First-principles data

Calculations on intermetallic Pd5AgAu12 (C2/m) with r2SCAN meta-GGA yield an energy above the ground-state hull of 5 meV atom⁻¹, a cohesive energy per atom of 3.68 eV atom⁻¹, an electronic DOS g(E_F) of 0.30 per eV per atom, a bare Sommerfeld coefficient of 12.8 mJ/(mol K²), a density of 16.58 g/cm^3 and an energy of formation including the spin-orbit interaction of -0.106 eV atom⁻¹. With r2SCAN meta-GGA, we obtain for intermetallic Ba2Ag3Sn (Fmmm) an energy above the ground-state hull of 48 meV atom⁻¹, a cohesive energy per atom of 3.05 eV atom⁻¹, an electronic DOS g(E_F) of 0.48 per eV per atom, a bare Sommerfeld coefficient of 6.78 mJ/(mol K²), a density of 6.30 g/cm^3 and an energy of formation including the spin-orbit interaction of -0.390 eV atom⁻¹. With r2SCAN meta-GGA, we obtain for the bismuth iridium sulfide BiIr4S8 (C2/m) an energy above the ground-state hull of 0.0 meV atom⁻¹, a cohesive energy per atom of 4.72 eV atom⁻¹, an electronic DOS g(E_F) of 0.04 per eV per atom, a bare Sommerfeld coefficient of 1.0 mJ/(mol K²), a density of 8.65 g/cm^3 and an energy of formation including the spin-orbit interaction of -0.524 eV atom⁻¹. With r2SCAN meta-GGA, we obtain for ScGa2 (Imma) an energy above the ground-state hull of 0.0 meV atom⁻¹, a cohesive energy per atom of 3.86 eV atom⁻¹, an electronic DOS g(E_F) of 0.51 per eV per atom, a bare Sommerfeld coefficient of 3.63 mJ/(mol K²) and a density of 5.77 g/cm^3. With r2SCAN meta-GGA, we obtain for intermetallic YZr2Ir3 (P4/mmm) an energy above the ground-state hull of 58 meV atom⁻¹, a cohesive energy per atom of 7.03 eV atom⁻¹, an electronic DOS g(E_F) of 0.75 per eV per atom, a bare Sommerfeld coefficient of 10.68 mJ/(mol K²), a density of 12.56 g/cm^3 and an energy of formation including the spin-orbit interaction of -0.874 eV atom⁻¹. With r2SCAN meta-GGA, we obtain for Mn19Ge12 (C2) an energy above the ground-state hull of 68 meV atom⁻¹, a cohesive energy per atom of 3.60 eV atom⁻¹, an electronic DOS g(E_F) of 0.52 per eV per atom, a bare Sommerfeld coefficient of 38.1 mJ/(mol K²) and a density of 6.68 g/cm^3. With r2SCAN meta-GGA, we obtain for LiMgPdSn-type CoFeMnGe an energy above the ground-state hull of 129 meV atom⁻¹, a cohesive energy per atom of 4.20 eV atom⁻¹, an electronic DOS g(E_F) of 0.48 per eV per atom, a bare Sommerfeld coefficient of 4.52 mJ/(mol K²) and a density of 8.82 g/cm^3. With r2SCAN meta-GGA, we obtain for intermetallic Cu4AuZn4 (I4/mmm) an energy above the ground-state hull of 36 meV atom⁻¹, a cohesive energy per atom of 2.86 eV atom⁻¹, an electronic DOS g(E_F) of 0.28 per eV per atom, a bare Sommerfeld coefficient of 5.85 mJ/(mol K²), a density of 10 g/cm^3 and an energy of formation including the spin-orbit interaction of -0.099 eV atom⁻¹. With r2SCAN meta-GGA, we obtain for Y3MgPd4 (P4/mmm) an energy above the ground-state hull of 44 meV atom⁻¹, a cohesive energy per atom of 4.63 eV atom⁻¹, an electronic DOS g(E_F) of 0.48 per eV per atom, a bare Sommerfeld coefficient of 8.96 mJ/(mol K²) and a density of 7.37 g/cm^3. With r2SCAN meta-GGA, we obtain for intermetallic SrPd2ZnAl (I-4m2) an energy above the ground-state hull of 68 meV atom⁻¹, a cohesive energy per atom of 3.66 eV atom⁻¹, an electronic DOS g(E_F) of 0.39 per eV per atom, a bare Sommerfeld coefficient of 4.60 mJ/(mol K²) and a density of 6.52 g/cm^3. With r2SCAN meta-GGA, we obtain for intermetallic Ca2MgZn2 (Cmmm) an energy above the ground-state hull of 22 meV atom⁻¹, a cohesive energy per atom of 1.98 eV atom⁻¹, an electronic DOS g(E_F) of 0.60 per eV per atom, a bare Sommerfeld coefficient of 7.10 mJ/(mol K²) and a density of 3.07 g/cm^3. Calculations on Ti3PN2 (P6_3/mmc) with r2SCAN meta-GGA yield an energy above the ground-state hull of 88 meV atom⁻¹, a cohesive energy per atom of 6.15 eV atom⁻¹, an electronic DOS g(E_F) of 0.64 per eV per atom, a bare Sommerfeld coefficient of 9.00 mJ/(mol K²) and a density of 5.01 g/cm^3. In the lab, Pd2As (palladoarsenide, P2/m) shows a density of 10.4 g/cm³. Calculations on Pd2As (Cmc21) with r2SCAN meta-GGA yield an energy above the ground-state hull of 1 meV atom⁻¹, a cohesive energy per atom of 4.06 eV atom⁻¹, an electronic DOS g(E_F) of 0.28 per eV per atom, a bare Sommerfeld coefficient of 2.01 mJ/(mol K²) and a density of 10.18 g/cm^3. Calculations on La6Zr8F47 (C2) with r2SCAN meta-GGA yield an energy above the ground-state hull of 89 meV atom⁻¹, a cohesive energy per atom of 5.90 eV atom⁻¹, an electronic DOS g(E_F) of 0.18 per eV per atom, a bare Sommerfeld coefficient of 26.2 mJ/(mol K²) and a density of 4.26 g/cm^3. With r2SCAN meta-GGA, we obtain for intermetallic EuIn (P4/mmm) an energy above the ground-state hull of 15 meV atom⁻¹, a cohesive energy per atom of 2.88 eV atom⁻¹, an electronic DOS g(E_F) of 0.90 per eV per atom, a bare Sommerfeld coefficient of 4.26 mJ/(mol K²) and a density of 7.25 g/cm^3. With r2SCAN meta-GGA, we obtain for intermetallic Pd2Zn3 (R-3m) an energy above the ground-state hull of 39 meV atom⁻¹, a cohesive energy per atom of 2.99 eV atom⁻¹, an electronic DOS g(E_F) of 0.18 per eV per atom, a bare Sommerfeld coefficient of 2.10 mJ/(mol K²) and a density of 9.67 g/cm^3. Calculations on La6BiSb5 (C2/m) with r2SCAN+rVV10 yield an energy above the ground-state hull of 0.0 meV atom⁻¹, a cohesive energy per atom of 4.98 eV atom⁻¹, an electronic DOS g(E_F) of 0.07 per eV per atom, a bare Sommerfeld coefficient of 2.0 mJ/(mol K²), a density of 6.51 g/cm^3 and an energy of formation including the spin-orbit interaction of -1.488 eV atom⁻¹. With r2SCAN meta-GGA, we obtain for ScCoSr2AsO3 (P4/nmm) an energy above the ground-state hull of 0.0 meV atom⁻¹, a cohesive energy per atom of 5.52 eV atom⁻¹, an electronic DOS g(E_F) of 0.13 per eV per atom, a bare Sommerfeld coefficient of 2.40 mJ/(mol K²) and a density of 5.27 g/cm^3. With r2SCAN meta-GGA, we obtain for the strontium platinum boride SrPt6B4 (P-3m1) an energy above the ground-state hull of 35 meV atom⁻¹, a cohesive energy per atom of 6.00 eV atom⁻¹, an electronic DOS g(E_F) of 0.27 per eV per atom, a bare Sommerfeld coefficient of 6.9 mJ/(mol K²), a density of 12.49 g/cm^3 and an energy of formation including the spin-orbit interaction of -0.458 eV atom⁻¹. With r2SCAN meta-GGA, we obtain for the vanadium tungsten silicide V12WSi3 (Pmmm) an energy above the ground-state hull of 22 meV atom⁻¹, a cohesive energy per atom of 5.25 eV atom⁻¹, an electronic DOS g(E_F) of 0.93 per eV per atom, a bare Sommerfeld coefficient of 35.2 mJ/(mol K²), a density of 6.96 g/cm^3 and an energy of formation including the spin-orbit interaction of -0.377 eV atom⁻¹. With r2SCAN meta-GGA, we obtain for the lanthanum iron germanide La11Fe4Ge6 (C2/m) an energy above the ground-state hull of 85 meV atom⁻¹, a cohesive energy per atom of 4.63 eV atom⁻¹, an electronic DOS g(E_F) of 0.43 per eV per atom, a bare Sommerfeld coefficient of 21.4 mJ/(mol K²) and a density of 6.39 g/cm^3. Calculations on intermetallic Ba3RhZn (Pmmn) with r2SCAN+rVV10 yield an energy above the ground-state hull of 78 meV atom⁻¹, a cohesive energy per atom of 3.02 eV atom⁻¹, an electronic DOS g(E_F) of 1.02 per eV per atom, a bare Sommerfeld coefficient of 12.00 mJ/(mol K²) and a density of 5.15 g/cm^3. With r2SCAN meta-GGA, we obtain for the scandium manganese germanide Sc2Mn3Ge (Ama2) an energy above the ground-state hull of 66 meV atom⁻¹, a cohesive energy per atom of 3.97 eV atom⁻¹, an electronic DOS g(E_F) of 0.64 per eV per atom, a bare Sommerfeld coefficient of 9.06 mJ/(mol K²) and a density of 5.40 g/cm^3. Calculations on the manganese platinum germanide MnPtGe (P-6m2) with r2SCAN meta-GGA yield an energy above the ground-state hull of 61 meV atom⁻¹, a cohesive energy per atom of 4.71 eV atom⁻¹, an electronic DOS g(E_F) of 0.35 per eV per atom, a bare Sommerfeld coefficient of 2.46 mJ/(mol K²), a density of 11.55 g/cm^3 and an energy of formation including the spin-orbit interaction of -0.429 eV atom⁻¹.